Computed values

- tetragonal LaYCu2O2Se2 in P4mm: DFT (r2SCAN) vibrational free energy (50 K) 36 meV/atom, vibrational free energy (100 K) 31 meV/atom, vibrational free energy (200 K) 11 meV/atom, vibrational free energy (298 K) -19 meV/atom, vibrational free energy (600 K) -153 meV/atom, vibrational free energy (1000 K) -390 meV/atom